DFT results

[r2SCAN] NiPt (space group Pmmn): magnetisation = 0.56 T, spin polarisation at Fermi level = -74 %; vs lab value: NiPt (disordered, Fm-3m): saturation moment per atom = 0.25 μB (disordered, vibrating sample magnetometer)
[r2SCAN] vanadium chromium germanide (V2CrGe6) (space group C222): magnetisation = 0.18 T, spin polarisation at Fermi level = -48 %
[r2SCAN] manganese indium nitride (Mn7InN2) (space group P4/mmm): magnetisation = 0.23 T, spin polarisation at Fermi level = -23 %
[r2SCAN] cobalt tin telluride (Co3SnTe5) (space group P2/m): magnetisation = 0.075 T, spin polarisation at Fermi level = 75 %
[r²SCAN+rVV10] Ba7SbSe5 (space group Cmcm): magnetisation = 0.023 T, spin polarisation at Fermi level = 45 %
[r2SCAN] V2Pd8Ag intermetallic (space group C2/m): magnetisation = 0.26 T, spin polarisation at Fermi level = 42 %
[r2SCAN] Y6NiAs2 (space group P-62m): magnetisation = 0.24 T, spin polarisation at Fermi level = 56 %
[r2SCAN] Pu2H2TeSe (space group P-3m1): magnetisation = 1.01 T, spin polarisation at Fermi level = 100 %